According to r2SCAN meta-GGA, monoclinic KBe2InF8 [C2/m] has a hole mass (along b) of 8.7 m_e and a hole mass (at 15° from [10−1]) of 9.1 m_e.